| compound | space group | case | method | remark | result | measured |
|---|---|---|---|---|---|---|
| tetragonal ThSiS | I4/mmm | - | r²SCAN | - | electric field gradient (EFG) V_zz at sulfur nuclei -1.75 ×10²¹ V/m²; asymmetry parameter of the electric field gradient at S 0.00; magnitude of e²qQ/h at the S site 2.94 MHz; S NQR frequency ν_NQR (highest line) 1.47 MHz | - |
| tetragonal CuFe2GaTe4 | I-42m | - | r²SCAN+rVV10 | - | mass density 5.77 g/cc; energy above the lowest-energy combination of other phases 82 meV per atom; atomisation energy per atom 3.51 eV/atom | - |
| Sm3BeCrS7 | P63 | at 300 K | r²SCAN | - | third-order anharmonic force in classically sampled thermal configurations as a percent of the harmonic force 17; percentage contribution of four-phonon processes to the scattering of heat-carrying phonons 4; percentage of κ_lat carried by phonon coherences 9 | - |
| orthorhombic La3Mg2Ag | Cmmm | - | r²SCAN | - | partial DOS of La 5d states at E_F per eV and La atom 1.21; partial DOS of La 4f states at E_F per eV and La atom 0.089; partial DOS of Ag 4d states at E_F per eV and Ag atom 0.096 | - |
| orthorhombic CoCrF5 (010) surface | Immm | terminated by F over CoCrF3 | r²SCAN+U | - | computed surface bandgap E_g 1.90 eV | - |
| hexagonal HoRh3Si2 | P6/mmm | - | r²SCAN | - | volume per atom 15.8 Å^3/atom | - |
| tetragonal dimercury difluoride | I4/mmm | - | r²SCAN+rVV10 | - | m_h* (ab plane) 2.0 m_e; hole eff. mass (c direction) 45 m_e | - |
| Al2MoVN4 | P3m1 | - | MACE-MPA-0 (machine-learned potential) | - | lowest ω_opt(Γ) (< 0 if imaginary) 50.90 cm-1 | - |
| tetragonal Fe6Cu3PdMn2 | P4/mmm | - | PET-OMat-S (machine-learned potential) | - | lowest ω_opt(Γ) (< 0 if imaginary) 54.58 cm-1 | - |
| Ba2LaNb0.25Bi0.75O6 | C2/m | random alloy | HSE | - | computed electronic band gap E_g with SOC included 3.73 eV | - |
| monoclinic Ce3EuErN5 | P21/m | - | r²SCAN | 4f moments left out; the magnetic order is undecided | magnetization M 0.00 Bohr magnetons per atom | - |
| FrLiAmO3 | Cmcm | - | r²SCAN | - | formation energy per atom -2.38 eV/atom | - |
| tetragonal AgGa3As2Se2 | P-4m2 | (110) in-plane biaxial strain of +1.2% | GGA-PBEsol | - | strain energy 1.606 meV per atom; mean in-plane stress σ_∥ (positive = tensile) 0.931 GPa | - |
| MgTi2O5 | Cmcm | - | r²SCAN | - | hole eff. mass (c direction) 0.84 m_e; m_h* (∥ b) 9.1 m_e; m_h* (∥ a) 10 m_e | - |
| LaC3O6H3 | R3m | - | GGA-PBEsol | - | lowest ω_opt(Γ) (< 0 if imaginary) 109.3 cm-1; ε_∞ (isotropic average) 3.126; n_avg (long-wavelength limit, mean over directions) 1.768; birefringence n_∥ − n_⊥ relative to the optic axis -0.018 | - |
| wurtz-kesterite Li2ZnSnSe4 | - | - | r²SCAN | - | computed bandgap energy 2.07 eV | band gap 1.87 eV (monoclinic) |
| CuIrS2 | P21/m | - | r²SCAN | - | Cu–S nearest-neighbor distance 2.15 Å; Ir–S nearest-neighbor distance 2.36 Å | - |
| trigonal LaZnGeH (20-21) surface | P3m1 | - | r²SCAN+rVV10 | - | γ_surf 1.36 J m-2 | - |
| Bi2Te2Se on In2Se3-oct | - | - | r²SCAN+rVV10 | - | interlayer adhesion energy 13.92 meV/Å^2; interlayer separation 3.475 Å; interface dipole Δ -0.216 eV | - |
| cubic Ca6SnO8 | Fm-3m | - | r²SCAN | - | volume per atom 14.4 Å^3/atom | - |
| monoclinic Fe2As3Te | Pm | - | r²SCAN | - | free-carrier plasma frequency 2.38 eV; Fermi velocity v_F (rms) 3.99 ×10⁵ m/s; ρ·λ 37.3 ×10⁻¹⁶ Ω m²; lowest plasma frequency ω_p 1.24 eV; plasma frequency along the direction where it is highest 3.69 eV; ρ_0λ along the best axis 16.0 ×10⁻¹⁶ Ω m² | - |
| tetragonal Mg6CoMnO8 | P4/mmm | for T = 300 K | r²SCAN+U | - | κ_lat (a axis) 26 W/m·K; κ_L,b 26 W/m·K; κ_lat (c axis) 26 W/m·K | - |
| 1L-Bi2Se3/1L-HfSSe | - | - | r²SCAN+rVV10 | - | interlayer adhesion energy 13.7 meV/Å^2; interlayer separation 3.43 Å; interface dipole Δ -0.0265 eV | - |
| rhombohedral Sr4MgSe5 | R-3m | - | PET-OMAD-S (machine-learned potential) | - | lowest ω_opt(Γ) (< 0 if imaginary) 47.07 cm-1; average κ_L at 300 K 3.462 W/m·K; κ_lat ⊥ c at 300 K 3.184 W/m·K; c-axis lattice thermal conductivity at 300 K 4.016 W/m·K; average lattice thermal conductivity of the isotopically pure crystal at 300 K 3.520 W/m·K | - |
| monoclinic TaSb3O8 | Pc | - | r²SCAN | - | stiffness coefficient c44 58.0 GPa; stiffness coefficient c55 48.7 GPa; stiffness coefficient c66 111 GPa; stiffness coefficient c15 0.6 GPa; stiffness coefficient c25 2.6 GPa; stiffness coefficient c35 1.2 GPa | - |
| monoclinic Rb2CrO3 | C2/c | - | r²SCAN | the magnetic order is undecided | largest atomic magnetic moment 1.55 μ_B; saturation magnetisation μ_0M_s 0.23 T; E(lowest non-FM order) − E(FM) 0.0 meV per magnetic atom | - |
| Nb2Mn3Ir | P63/mmc | - | r²SCAN | - | volume per atom 14.9 Å^3/atom | - |
| Hf2SnSSe5 | P3m1 | +1.6% uniaxial strain along [11-20] | HSE06+D3(BJ) | without LO-TO splitting | ω_max(Γ) 309 cm-1 | - |
| Tc3NiP4 | Pm | - | r²SCAN | - | partial DOS of Tc 4d states at E_F per eV and Tc atom 0.43; partial DOS of Ni 3d states at E_F per eV and Ni atom 0.16; partial DOS of P 3p states at E_F per eV and P atom 0.058 | - |
| MgZnTe (11.1% Mg) | F-43m | configurationally random alloy | HSE | - | computed electronic band gap E_g with SOC included 2.12 eV; computed band gap bowing parameter 0.48 eV | - |
| BaS2 | C2/c | holes | r²SCAN + spin-orbit coupling | - | Seebeck coefficient at 300 K and a carrier concentration of 1e+18 cm⁻³ 681 μV/K; Seebeck coefficient at 300 K and a carrier concentration of 1e+19 cm⁻³ 483 μV/K; Seebeck coefficient at 300 K and a carrier concentration of 1e+20 cm⁻³ 288 μV/K; Seebeck coefficient at 300 K and a carrier concentration of 1e+21 cm⁻³ 116 μV/K | - |
| orthorhombic TiNb2Si6 | C222 | - | r²SCAN | - | stiffness coefficient c11 372 GPa; stiffness coefficient c12 53.8 GPa; stiffness coefficient c13 63.0 GPa; stiffness coefficient c22 354 GPa; stiffness coefficient c23 79.4 GPa; stiffness coefficient c33 448 GPa | - |